Calculated properties

DFT-r2SCAN run on La2Pt3GaSn4 (P-4m2, No. 115) finished: 4s-projected electron count per Ga site in the occupied bands = 1.2, mean energy of the filled gallium 4s states measured from the Fermi level = -6.61 eV, 4p-projected electron count per Ga site in the occupied bands = 2.1, mean energy of the filled gallium 4p states measured from the Fermi level = -3.95 eV, 5s-projected electron count per Sn site in the occupied bands = 1.3, mean energy of the filled tin 5s states measured from the Fermi level = -8.03 eV
HSE06+D3 run on MoS2 (P63/mmc, No. 194) finished: calculated smallest direct band-gap energy E_g,dir = 2.31 eV, calculated band gap with SOC = 1.29 eV, mass per unit volume = 5.29 g/cc, energy above the convex hull of competing phases = 8 meV per atom; vs lab value: density 4.92 g/cm³ (molybdenite)
DFT-HSE06 run on Sr10Cu5W2Mo3O30 (P-1, No. 2) finished: calculated E_gap = 3.3 eV
DFT-r2SCAN run on La4AuBr5 (C2/m, No. 12), tellurium replacing bromine (site 2 of 3), 1 in 15 finished: lattice parameter a = 19.42 Å, unit-cell parameter b = 4.363 Å, lattice constant c = 8.833 Å, average nearest-neighbor distance at the 3-coordinate dopant site = 3.147 Å, per-atom volume change ΔV/V_0 = 2.777 %